* fluorite PaO2: DFT (r2SCAN) cell volume V 160.7 Å³, number of formula units Z 4
* Sn3Si6C in Imm2, No. 44: DFT (PBEsol) unit-cell volume 430.7 Å³, number of atoms in the cell 20
* GaAlN2 in I-42d, No. 122: PET-MAD-S 1.6 (machine-learned potential) unit-cell volume 174.4 Å³, number of atoms in the cell 16
* TiSi2O6 in C222, No. 21: DFT (r2SCAN) unit cell volume 280.2 Å³, number of atoms in the cell 18
* NaGaTe2 in I-42d, No. 122: DFT (r2SCAN) unit cell volume (Z = 4) 541.9 Å³
* TaMo3 in P4/nmm: hybrid DFT (HSE06) unit-cell volume (8 atoms) 127.8 Å³, volume per atom 15.97 Å³
* ZrSn6 in Fm-3m, No. 225: AM05 unit cell volume (28 atoms) 730.6 Å³, volume per atom 26.09 Å³
* Cu3PS4 in Pmn2_1, No. 31: r²SCAN+D4 unit cell volume (16 atoms) 270.1 Å³, volume per atom 16.88 Å³
* Sc4Ti3WN8 in R-3m, No. 166: DFT (r2SCAN) volume of the unit cell (hexagonal axes, Z = 3) 495.8 Å³
* InGaSTe in Pmn2_1, No. 31: PET-MAD-S 1.6 (machine-learned potential) (remark: doubtful: it relaxed to a cell whose proportions differ from the given one's by over 8%) volume of the unit cell 230.8 Å³, number of formula units Z 2
* Mg9Zn8Mn8O25 in I4/mmm, No. 139: DFT (r2SCAN) volume of the unit cell 994.0 Å³, number of atoms in the cell 100, volume per atom 9.940 Å³
* Al3GaSe6 in R3: MACE-MPA-0 (machine-learned potential) unit cell volume (hexagonal axes) 637.1 Å³, number of atoms in the cell 30, volume per atom 21.24 Å³
* CaLa2ZrO6 in R3, No. 146: DFT (r2SCAN) cell volume (hexagonal axes, 30 atoms) 449.8 Å³, volume per atom 14.99 Å³
* YLu3S3O4 in Amm2: DFT (r2SCAN) unit cell volume (Z = 2) 356.5 Å³
* Sn2Sc2Te5 in Cm, No. 8: PET-MAD-S 1.6 (machine-learned potential) volume of the unit cell 572.5 Å³, number of atoms in the cell 18
* K2SnBrClI4 in I4mm: r²SCAN+D3(BJ) conventional cell volume 677.1 Å³, number of formula units Z 2
* Ga2BP3 in P3m1, No. 156: DFT (PBEsol) unit cell volume (Z = 1) 102.8 Å³
* Mg2Si in P-62m, No. 189: DFT (r2SCAN) conventional cell volume 175.1 Å³, number of atoms in the cell 9
* CaBi2Pb in P4/mmm, No. 123: SevenNet-l3i5 (machine-learned potential) unit cell volume 125.2 Å³, number of formula units Z 1
* MgAsP in C222: vdW-DF-cx conventional cell volume 556.7 Å³, number of atoms in the cell 24
* V5Ir4Pt in P4/mmm, No. 123: DFT (PBEsol) unit-cell volume 135.2 Å³, number of atoms in the cell 10, volume per atom 13.52 Å³
* Co4GaAl3 in Pmmm, No. 47: PET-OMat-S (machine-learned potential) unit cell volume 93.42 Å³, number of atoms in the cell 8
* Sn4S3Te in Amm2, No. 38: DFT (PBEsol) cell volume V 410.3 Å³, number of formula units Z 2
* Fe3MnB2 in Fmm2, No. 42: DFT (PBEsol) conventional cell volume (Z = 4) 205.8 Å³